Simulation summary

[r2SCAN] YTiSe (P4/nmm): lowest optical phonon at the zone centre (negative if imaginary) = 71.62 cm⁻¹